Computed values

Crystal; Space group; Method; Result
BaMg3TiN4; Cm; r2SCAN meta-GGA; cell volume V (18 atoms) 250.7 Å³
HfMnRu2; P4/mmm, no. 123; r2SCAN meta-GGA; "unit cell volume 60.96 Å³; number of atoms in the cell 4"
InTi5O4Te2; P4/mmm, no. 123; r2SCAN meta-GGA; "conventional cell volume 203.5 Å³; number of formula units Z 1"
Hg2Mo2O7; P-1, no. 2; r2SCAN meta-GGA; unit cell volume (Z = 2) 332.4 Å³
PtPdF8; C2, no. 5; PET-MAD-S 1.6 (machine-learned potential); "volume of the unit cell (20 atoms) 254.5 Å³; volume per atom 12.73 Å³"
CsBiS2; R3m, no. 160; PET-OMat-S+D3(BJ) (machine-learned potential); "unit cell volume (hexagonal axes) 360.1 Å³; number of atoms in the cell 12"
LiAgBr3; Cc, no. 9; r2SCAN+rVV10; "volume of the conventional unit cell 493.2 Å³; number of formula units Z 4; volume per atom 24.66 Å³"
CsRbPtCl6; F-43m, no. 216; PET-OMat-S (machine-learned potential); unit cell volume (Z = 4) 1129 Å³